Simulation summary

* Li1 O2 Rb5 Te1 (P4/mmm), substitutional nickel impurity at the lithium site (NiLi): r²SCAN+rVV10 with HSE06 band edges (remark: further charges may be stable; Its formation energy is below zero at every Fermi level, so either the crystal takes up this defect in bulk, or a competing phase that would limit it isn't listed) ε(+/0) − Ev 1.35 eV, donor ionization energy (+/0) 0.60 eV
* Sr2LaTa3O11 (Immm), electrons: HSE06 + spin-orbit coupling Seebeck coefficient at 900 K and a carrier concentration of 1e+18 cm⁻³ -719 μV K⁻¹, Seebeck coefficient at 900 K and a carrier concentration of 1e+19 cm⁻³ -521 μV K⁻¹, Seebeck coefficient at 900 K and a carrier concentration of 1e+20 cm⁻³ -325 μV K⁻¹, Seebeck coefficient at 900 K and a carrier concentration of 1e+21 cm⁻³ -145 μV K⁻¹
* hcp Al (P6_3/mmc): GGA-PBEsol ρ(300 K) 2.8 micro-ohm cm [expt.: Al (fcc, Fm-3m): resistivity = 2.82 μΩ cm (293 K)]
* Mg8B5N10I (Imma), B on N's site, site 16j at 0.14 0.12 0.1: r²SCAN with HSE06 band edges (remark: further charges may be stable) no-phonon line energy for electron trapping by the defect in charge state +1 2.03 eV, E_rel (e⁻ capture at q = +1) 2.22 eV
* BaCuZnIn (R3m): HSE lowest optical phonon frequency at Γ (imaginary shown as negative) 47.52 cm-1
* Al1 In1 Se1 Te3 Zn1 (P1), hole-type charge carriers: r²SCAN + spin-orbit coupling Seebeck coefficient at 900 K and a carrier concentration of 1e+18 cm⁻³ 645 μV K⁻¹, Seebeck coefficient at 900 K and a carrier concentration of 1e+19 cm⁻³ 449 μV K⁻¹, Seebeck coefficient at 900 K and a carrier concentration of 1e+20 cm⁻³ 267 μV K⁻¹, Seebeck coefficient at 900 K and a carrier concentration of 1e+21 cm⁻³ 125 μV K⁻¹
* LiTl3U3Se8 (R-3m): r²SCAN+rVV10 Vzz(Li) 0.019 ×10²¹ V/m², asymmetry parameter η of the Li EFG tensor 0.00, absolute value of eQV_zz/h at the lithium nucleus 0.018 MHz, max. NQR freq. (Li) 0.009 MHz, Vzz(Tl) -5.80 ×10²¹ V/m², asymmetry parameter η of the Tl EFG tensor 0.16
* non-crystalline Zr–Si–B (74 at.% Zr, 9 at.% Si and 17 at.% B): r²SCAN (remark: a learned potential made the glass; this method failed its lab check) thermal conductivity k at room temperature 4.47 W m-1 K-1, κe at room temperature 3.92 W m-1 K-1, lattice thermal conductivity κL at room temperature 0.55 W m-1 K-1
* Au1 Ta1 Te5 (Cmcm): r²SCAN+rVV10 Re(ε) at 633 nm -0.02, imaginary permittivity ε″ at 633 nm 15
* Ag1 Au1 Zn6 (P-6m2): r²SCAN C11 156 GPa, C12 79.6 GPa, C13 86.9 GPa, C33 178 GPa, C44 47.7 GPa
* FrCdCmSe3 (Cmcm): r²SCAN+rVV10 largest local spin moment inside an integration sphere 6.76 Bohr magnetons, altermagnetic stabilisation energy, min E_other − min EAM -5.4 meV per magnetic atom
* C2 N2 Nb3 Ti1 (R3m), neutral titanium vacancy (VTi), 32-atom cell: r²SCAN density of states N(E) averaged over approximately EF ± 0.4 eV 0.316 states/eV per atom
* S1 Zr2 (P6_3/mmc), +0.75% uniaxial strain along [0001]: r²SCAN (remark: without LO-TO splitting) top zone-centre optical mode 313 cm-1
* AgPdF4 (P21/c): HSE max. abs. magnetic moment per Pd atom (within atomic spheres) 0.63 Bohr magnetons
* C18H18Cu3N18Na2O6 (P-1): r²SCAN+rVV10 paramagnetic Curie–Weiss temperature 27 K
* O6 Sc1 Sn1 Ta1 (P4_2nm): r²SCAN highest LO frequency of the IR-active modes 801 cm-1